Simulation summary

r²SCAN gives cubic Pd2InMg (Fm-3m, #225) a density ρ of 8.809 g/cm^3, a mean nearest-neighbour (NN) spacing of 2.783 Å, a unit-cell parameter a of 6.426 Å and an average nearest-neighbor distance at the 8-coordinate Mg site of 2.783 Å.
r²SCAN gives monoclinic Sr2Al2Ge3 (C2/m, #12) a density ρ of 4.23 g/cm^3, an E_compound − E_competing phases of 29 meV/atom, an energy of cohesion of 3.73 eV atom⁻¹ and a density of states at the Fermi level of 0.33 per eV per atom.
HSE06 gives monoclinic CdZn5STe4Se (Cm, #8) a density ρ of 5.376 g/cm^3, a mean nearest-neighbour (NN) spacing of 2.535 Å, a unit-cell parameter a of 15.87 Å, a lattice parameter b of 4.247 Å, a unit-cell parameter c of 10.10 Å and a β angle of the conventional unit cell of 105.8 degrees.
r²SCAN+rVV10 gives melt-quenched amorphous SiZrOxNy (Si:Zr = 89:11, O:N = 55:45) (remark: a learned potential made the glass) a density ρ of 3.003 g/cm^3, a modulus of elasticity in tension of 134.873 GPa, a mean cation coordination number of 4.167, an average bond length of 1.743 Å and a formation energy of -2.070 eV atom⁻¹.
r²SCAN gives monoclinic ZrTi8O6 (P2/m, #10) a density ρ of 5.10 g/cm^3, an E_compound − E_competing phases of 58 meV/atom, an energy of cohesion of 6.29 eV atom⁻¹ and a density of states at the Fermi level of 0.31 per eV per atom.
rev-vdW-DF2 gives trigonal HfZr2Se6 (P-3m1, #164) a density ρ of 6.15 g/cm^3 and an E_compound − E_competing phases of -1 meV/atom.
r²SCAN gives Bi2O3 (R3) a density ρ of 7.42 g/cm^3 and an energy of cohesion of 3.74 eV atom⁻¹. Measurements on Bi2O3 (P21/c) find a cohesive energy of 1735.6 kJ/mol, or 3.5977 eV per atom (298 K, standard enthalpy of atomisation). Measurements on Bi2O3 (α (bismite), P21/c) find a density of 9.371 g/cm³ (298 K, X-ray density).
r²SCAN gives orthorhombic NbNiB3 (Cmcm, #63) a density ρ of 6.93 g/cm^3, an E_compound − E_competing phases of 41 meV/atom, an energy of cohesion of 6.47 eV atom⁻¹ and a density of states at the Fermi level of 0.45 per eV per atom.
PBEsol gives tetragonal SrPbS2 (P4/mmm, #123) a density ρ of 5.698 g/cm^3, a mean nearest-neighbour (NN) spacing of 2.965 Å, an average nearest-neighbor distance around Pb (CN = 6) of 2.968 Å and an average nearest-neighbor distance around Sr (CN = 6) of 2.968 Å.
r²SCAN gives orthorhombic MgGe (Cmcm, #63) a density ρ of 3.54 g/cm^3, an E_compound − E_competing phases of 245 meV/atom, an energy of cohesion of 2.81 eV atom⁻¹ and a density of states at the Fermi level of 0.18 per eV per atom.
r²SCAN gives orthorhombic PbAl2O4 (lead aluminate) (Ama2, #40) a density ρ of 5.42 g/cm^3, an E_compound − E_competing phases of 6 meV/atom and an energy of cohesion of 5.77 eV atom⁻¹. As measured, PbAl2O4 (P21) has a density of 5640 kg/m³.
r²SCAN predicts that Y2Cu5Bi (Cmcm) has a density ρ of 7.82 g/cm^3, an E_compound − E_competing phases of 46 meV/atom, an energy of cohesion of 4.13 eV atom⁻¹ and a density of states at the Fermi level of 0.40 per eV per atom.
r²SCAN+rVV10 predicts that melt-quenched amorphous As18Sb11Se63Sn8 (remark: a learned potential made the glass) has a density ρ of 4.800 g/cm^3, a modulus of elasticity in tension of 17.811 GPa, an average bond length of 2.532 Å and a formation energy of -0.139 eV atom⁻¹.
r²SCAN+rVV10 gives melt-quenched amorphous Si0.68Al0.18P0.14O1.98 (remark: a learned potential made the glass) a density ρ of 2.301 g/cm^3, a modulus of elasticity in tension of 67.072 GPa, a mean cation coordination number of 4.015, an average bond length of 1.632 Å and a formation energy of -2.888 eV atom⁻¹.
r²SCAN+U gives triclinic NiGeRuO5 (P-1, #2) a density ρ of 6.35 g/cm^3 and an E_compound − E_competing phases of 91 meV/atom.
r²SCAN+U predicts that monoclinic KMo(AsO4)2 (C2/m, #12) has a density ρ of 3.74 g/cm^3.
r²SCAN predicts that MgNi2Pt9 (P4/mmm) has a density ρ of 18 g/cm^3.
HSE06 gives triclinic Cu11Hg6BeAlSn5Te24 (P1, #1) a density ρ of 6.41 g/cm^3 and an E_compound − E_competing phases of 17 meV/atom.
r²SCAN+rVV10 predicts that orthorhombic Y2VTe5 (Pbam, #55) has a density ρ of 6.47 g/cm^3, an E_compound − E_competing phases of 128 meV/atom, an energy of cohesion of 4.40 eV atom⁻¹ and a density of states at the Fermi level of 0.37 per eV per atom.
r²SCAN+rVV10 predicts that AuRuF7 (P-1) has a density ρ of 5.78 g/cm^3, an E_compound − E_competing phases of 92 meV/atom and an energy of cohesion of 3.41 eV atom⁻¹.
r²SCAN predicts that a-B10Co9Fe81 (remark: a learned potential made the glass) has a density ρ of 7.57 g/cm^3.
r²SCAN+rVV10 gives Ca4Bi2O9 (P-3c1) a density ρ of 5.59 g/cm^3, an E_compound − E_competing phases of 14 meV/atom and an energy of cohesion of 4.95 eV atom⁻¹.
r²SCAN+rVV10 gives TmCoBr (P-3m1) a density ρ of 7.47 g/cm^3, an E_compound − E_competing phases of -43 meV/atom and a density of states at the Fermi level of 0.20 per eV per atom.
r²SCAN+rVV10 gives rhombohedral Ba2AgSi (R3m, #160) a density ρ of 4.36 g/cm^3.
r²SCAN gives orthorhombic AlGe4 (Pmm2, #25) a density ρ of 4.68 g/cm^3, an E_compound − E_competing phases of 60 meV/atom, an energy of cohesion of 3.76 eV atom⁻¹ and a density of states at the Fermi level of 0.17 per eV per atom.
r²SCAN gives Sr3Mg2CdZn3Sb6 (Cm) a density ρ of 5.19 g/cm^3, an E_compound − E_competing phases of 5 meV/atom and an energy of cohesion of 2.69 eV atom⁻¹.
r²SCAN+rVV10 gives amorphous Si74Al26 oxide (remark: a learned potential made the glass) a density ρ of 2.325 g/cm^3, a modulus of elasticity in tension of 74.578 GPa, a mean cation coordination number of 4.014, an average bond length of 1.653 Å and a formation energy of -2.984 eV atom⁻¹.
r²SCAN gives tetragonal K2MgGeTe4 (I-42m, #121) a density ρ of 4.23 g/cm^3, an E_compound − E_competing phases of -15 meV/atom and an energy of cohesion of 2.91 eV atom⁻¹.
r²SCAN+rVV10 predicts that melt-quenched amorphous Ta0.51Si0.26Ti0.23O2.255 (remark: a learned potential made the glass) has a density ρ of 5.53 g/cm^3.
r²SCAN gives monoclinic ordered Sc0.25Ga0.75N (Cm, #8) a density ρ of 5.31 g/cm^3, an E_compound − E_competing phases of 135 meV/atom and an energy of cohesion of 4.86 eV atom⁻¹.
r²SCAN+rVV10 predicts that InSn3GeTe5 (Cm) has a density ρ of 6.52 g/cm^3, an energy of cohesion of 3.20 eV atom⁻¹ and a density of states at the Fermi level of 0.242 per eV per atom.
r²SCAN+U predicts that orthorhombic PtVO4 (Cmmm, #65) has a density ρ of 8.29 g/cm^3 and an E_compound − E_competing phases of 6 meV/atom.